Calculated properties

Q: What does r2SCAN+rVV10 give for ZnSeO3·H2O [No. 14]?
A: The volume of the conventional unit cell (32 atoms) is 341.4 Å³.

Q: What does hybrid DFT (HSE06) give for LaIr2 [No. 227]?
A: The volume of the conventional unit cell is 451.0 Å³, the number of formula units Z is 8 and the volume per atom is 18.79 Å³.

Task: estimate the DFT (r2SCAN) result for Rb2BrClF8 [Immm].
Answer: volume of the conventional unit cell (Z = 2) 409.7 Å³ and volume per atom 17.07 Å³

Task: estimate the MACE-MPA-0 (machine-learned potential) result for Sc4Pd2CuIn [No. 166].
Answer: volume of the conventional unit cell (hexagonal axes, Z = 3) 459.7 Å³

Task: estimate the DFT (LDA) result for Sn3SSe5 [P3m1].
Answer: volume of the conventional unit cell (9 atoms) 217.2 Å³ and volume per atom 24.14 Å³

Q: What does DFT-PBEsol give for La4NiPt3Sn2 [No. 8]?
A: The volume of the conventional unit cell (20 atoms) is 475.8 Å³ and the volume per atom is 23.79 Å³.

Q: What does MACE-MPA-0 (machine-learned potential) give for MnCr6Al5 [Cmmm]?
A: The volume of the conventional unit cell (24 atoms) is 330.5 Å³.

Q: What does DFT-PBEsol give for Pb4SnSeTe4 [No. 166]?
A: The volume of the conventional unit cell (hexagonal axes) is 956.7 Å³ and the number of formula units Z is 3.

Q: What does DFT-PBE give for zircon terbium vanadate?
A: The volume of the conventional unit cell (24 atoms) is 333.2 Å³.

Q: What does HSE06+D3 give for Mo2Se3Te [C2/m]?
A: The volume of the conventional unit cell is 511.4 Å³ and the number of atoms in the cell is 24.

Q: What does DFT (r2SCAN) give for BaSc2OF6 [No. 6]?
A: The volume of the conventional unit cell is 141.3 Å³ and the number of formula units Z is 1.

Q: What does revPBE give for orthorhombic tin selenide [No. 62]?
A: The volume of the conventional unit cell is 240.6 Å³ and the number of atoms in the cell is 8.

Q: What does DFT (r2SCAN) give for Y3Sc4Ni2 [No. 189]?
A: The volume of the conventional unit cell (9 atoms) is 210.2 Å³ and the volume per atom is 23.36 Å³.

Task: estimate the DFT (r2SCAN) result for K2Pd(NO3)4 [No. 14].
Answer: volume of the conventional unit cell (76 atoms) 1176 Å³ and volume per atom 15.48 Å³

Task: estimate the r2SCAN+rVV10 result for PaSbTe [P4/nmm].
Answer: volume of the conventional unit cell (Z = 2) 171.1 Å³

Q: What does r2SCAN+rVV10 give for ZrV4W [F-43m]?
A: The volume of the conventional unit cell (24 atoms) is 361.4 Å³.